First-principles data

When Ag3 As1 S4 in Pmn2$_1$, #31 is calculated with PBEsol, the cell volume V (Z = 2) is 347.8 Å³.
We ran PBEsol on epsilon-FeSi in P213 and found that its conventional cell volume (8 atoms) is 85.54 Å³.